Simulation summary

With r²SCAN+rVV10, we obtain for a-HfZrOxNy (Hf:Zr = 53:47, O:N = 75:25) (remark: a learned potential made the glass) a density d of 7.77 g/cm³.
With PET-OMAD-S (machine-learned potential), we obtain for ordered GaP₀.₂As₀.₂Sb₀.₆ (#160) a lowest Γ-point phonon frequency excluding acoustic modes (imaginary reported as negative) of 33.75 cm^-1.
With r²SCAN+rVV10, we obtain for C₉H₁₂N₄O (#4) a Pugh ratio (K/G) of 2.14, a longitudinal sound velocity v_L of 3.91 km/s, a shear wave velocity of 2.10 km/s, an average sound speed v_avg of 2.34 km/s, a Debye temperature θ_D of 338 K and a minimum lattice thermal conductivity of 1.1 W m⁻¹ K⁻¹.
Calculations on Tl2Ga2S3Te (P3m1) with MACE-MPA-0+D3(BJ) (machine-learned potential) yield an average volume per atom of 27.2 A^3/atom.
With HSE06, we obtain for C24H20BRb (I-42m) a calculated energy gap of 4.73 eV.
With r2SCAN, we obtain for MgGaON (Pca21) (remark: signs depend on the cell's orientation) a piezoelectric strain constant d15 of 5.4 pC/N, a piezoelectric strain constant d24 of 7.1 pC/N, a piezoelectric strain constant d31 of 3.1 pC/N, a piezoelectric strain constant d32 of 3.2 pC/N and a piezoelectric strain constant d33 of -6.5 pC/N.
Calculations on Co₆HfAs₄ (#187) with r2SCAN yield a resistivity–mean free path product along the worst axis of 74.6 ×10⁻¹⁶ Ω m².
Calculations on substitutional Al on the Hf site in Hf₃SiO₈ (#121) (4d site at (0, 0.5, 0.25)) with r²SCAN with HSE06 band edges yield a zero-phonon transition energy for electron capture by the q = 0 defect of 5.34 eV, a lattice relaxation energy for electron capture by the 0 charge state of 1.37 eV, an avg. phonon energy (e⁻ capture at q = 0) of 52 meV, a lower bound on the electron–phonon coupling strength (Huang–Rhys S) for electron capture at defect charge 0 of 26.2, a classical ΔE_b for nonradiative electron capture at charge 0 of 2.87 eV and a peak emission energy E_em for electron capture at charge 0 (if radiative) of 3.97 eV.
With r2SCAN, we obtain for Pd₃S₄ (#227) an ε″ (interband, 0.5 eV) of 11, an ε″ (interband, 0.75 eV) of 24, an ε″ (interband, 1 eV) of 47, an ε″ (interband, 1.25 eV) of 34, an ε″ (interband, 1.5 eV) of 39 and an ε″ (interband, 2 eV) of 22.
Calculations on Fe (iron) (#194) with r2SCAN yield a net spin moment of 2.83 μB/atom. In the lab, Fe (bcc, Im-3m) shows a saturation moment per atom of 2.219 μB (extrapolated to 0 K).
Calculations on BiTl₂RbBr₆ (#146) with HSE06 yield a calculated energy gap of 3.94 eV.
Calculations on Cs5GaBr6 (C2/m) with HSE06 yield a calculated E_g^dir of 4.91 eV and a bandgap calculated with spin–orbit coupling (SOC) of 4.88 eV.